[r²SCAN] V2CaBa2O8 (R-3m) (remark: has imaginary modes): electronic dielectric constant = 3.70, index of refraction = 1.92, birefringence magnitude = 0.033, sub-bandgap reflectance = 0.100, electronic polarizability volume = 22.1 Å³ per formula unit, ωLO,max = 1013 cm^-1